DFT results

Compound & Space group & Case & Theory & Remark & Result \\
\hline
orthorhombic GeO (germanium(II) oxide) & Pca2$_1$ & gallium substitutional on germanium, defect formation energy minimized over growth conditions & r2SCAN+rVV10 with HSE06 band edges & further charges may be stable & E$_{form}$ at the VBM (q = 0) 1.13 eV; E$_{form}$ at the VBM (q = -1) 2.12 eV \\
rhombohedral Zn$_3$GaAlSe$_6$ & R3 & hydrogen interstitial, defect formation energy minimized over growth conditions & r2SCAN with HSE06 band edges & - & E$_{form}$ at the VBM (q = +1) 0.38 eV; E$_{form}$ at the VBM (q = -1) 3.57 eV; E$_{form}$ at the VBM (q = -2) 6.86 eV; E$_{form}$ at the VBM (q = -3) 9.66 eV \\
monoclinic DyMoO$_4$Cl & C2/m & manganese substitutional on molybdenum, defect formation energy minimized over growth conditions & r2SCAN with HSE06 band edges & further charges may be stable & E$_{form}$ at the VBM (q = +1) 2.38 eV; E$_{form}$ at the VBM (q = 0) 3.15 eV; E$_{form}$ at the VBM (q = -1) 4.75 eV; E$_{form}$ at the VBM (q = -2) 8.16 eV; E$_{form}$ at the VBM (q = -3) 12.17 eV \\
Na3Tm2InSe6 & C2/m & Na vacancy, site 4g at 0 0.33 0, in the growth that favours it most & r2SCAN+rVV10 with HSE06 band edges & further charges may be stable & E$_{form}$ at the VBM (q = +1) 1.37 eV; E$_{form}$ at the VBM (q = 0) 1.15 eV; E$_{form}$ at the VBM (q = -1) 1.42 eV \\
triclinic Ca$_2$TiSnSi$_2$O$_{10}$ & P$\bar{1}$ & hydrogen interstitial, defect formation energy minimized over growth conditions & r2SCAN with HSE06 band edges & further charges may be stable & E$_{form}$ at the VBM (q = +1) -2.44 eV; E$_{form}$ at the VBM (q = 0) 1.27 eV; E$_{form}$ at the VBM (q = -1) 6.85 eV \\
orthorhombic SnTe (tin(II) telluride) & Pnma & hydrogen interstitial, defect formation energy minimized over growth conditions & r2SCAN+rVV10 with HSE06 band edges & further charges may be stable & E$_{form}$ at the VBM (q = +1) 1.41 eV; E$_{form}$ at the VBM (q = -1) 2.16 eV \\
hexagonal W$_3$Se$_4$S$_2$ & P$\bar{6}$m2 & fluorine substitutional on sulfur, defect formation energy minimized over growth conditions & r2SCAN+rVV10 with HSE06 band edges & The perfect crystal gains by a distortion that a defect or a carrier set off in another calculation, so it is probably unstable at 0 K, and these numbers are for the undistorted form & E$_{form}$ at the VBM (q = +1) 1.51 eV; E$_{form}$ at the VBM (q = 0) 1.87 eV; E$_{form}$ at the VBM (q = -1) 3.06 eV \\
orthorhombic InGa$_2$N$_3$ & Cmc2$_1$ & silicon substitutional on gallium, chemical potential limit: equilibrium with host decomposition phases & r2SCAN with HSE06 band edges & further charges may be stable & E$_{form}$ at the VBM (q = +1) -1.81 eV; E$_{form}$ at the VBM (q = 0) 0.34 eV \\